Compound; Space group; Case; Functional; Remark; Result
Co3 Mn2 Zn3; Pmmm, No. 47; -; r2SCAN; -; "absorption cross section per particle volume (C_abs/V) for a small sphere immersed in water, 400 to 700 nm 16 μm²/μm³; absorption cross section per particle volume (C_abs/V) for a small sphere immersed in water, 700 to 1350 nm 4.8 μm²/μm³"
BaGaF5; P212121; Si on Ga's site, in the growth that favours it most; r2SCAN with HSE06 band edges; further charges may be stable; "formation energy (charge +1, Fermi level at VBM) -5.09 eV; formation energy (charge 0, Fermi level at VBM) 1.40 eV; formation energy (charge -1, Fermi level at VBM) 10.48 eV"
NdPdSb; P63/mmc; neutral Pd vacancy, Pd-rich; r2SCAN; Another defect let the crystal relax to a form that is 7 meV per atom lower, so the crystal may be unstable, though in a metal so small a gain may come from the sampling of k-points; ΔE_f 1.0 eV
Na1 O6 Sr2; P42/mnm, No. 136; -; r2SCAN; -; average volume per atom 15 Å³ per atom
Se1 Te1 Zn2; R3m, No. 160; -; r2SCAN+SOC; The undoped crystal's own electrons and holes change the coefficient by 10 μV/K or more up to 10¹⁸ per cm³ at 900 K, and the second set's often at heavier doping and lower temperature too. Those values hang on the gap, and on giving electrons and holes the same relaxation time. r2SCAN usually makes a gap too narrow. HSE06 gives these bands a gap of 1.26 eV; "intrinsic a-axis conductivity per unit relaxation time (σ_a/τ) at T = 600 K 0.0011 ×10¹⁸ per Ω m s; intrinsic a-axis conductivity per unit relaxation time (σ_a/τ) at T = 900 K 0.027 ×10¹⁸ per Ω m s; intrinsic electrical conductivity in the c direction divided by the relaxation time at 600 K 0.00068 ×10¹⁸ per Ω m s; intrinsic electrical conductivity in the c direction divided by the relaxation time at 900 K 0.017 ×10¹⁸ per Ω m s"
TaNbRuRh; I-4m2; -; r2SCAN; -; "average Bader volume per Ta atom 13.9 Å³; average Bader volume per Nb atom 13.3 Å³; average Bader volume per Ru atom 18.0 Å³; average Bader volume per Rh atom 17.7 Å³"
B1 Mn1 O1 Sb1; Pmc21, No. 26; -; r2SCAN; -; magnetic moment 0.0 μB per atom
Ge1 O4 Sr2; Ama2, No. 40; -; HSE06; -; calculated band-gap energy 5.0 eV
Ca3AgGe3; Cmcm; -; r2SCAN; -; "lightness in the CIE L*a*b* color space 74; CIELAB a* (+ red, − green) 1; CIELAB b* -2; colour coordinate C* (CIELAB) 2"
Cr1 Mo1 O7 V1; P-1, No. 2; -; r2SCAN+U; -; ΔE_f -2.2 eV per atom
Cu4 La3 O2 P4; I4/mmm, No. 139; -; r2SCAN; -; "root mean square atomic displacement (O, ∥ c, 298 K) 0.092 Å; root-mean-square displacement of oxygen perpendicular to the c axis at 298 K 0.075 Å"
Br2 F1 La1; P63/mmc, No. 194; -; HSE06+BSE; doubtful; "exciton binding energy (lowest direct state) 0.993 eV; E_X (lowest bright state) 4.162 eV; n_BSE(589 nm) 1.987"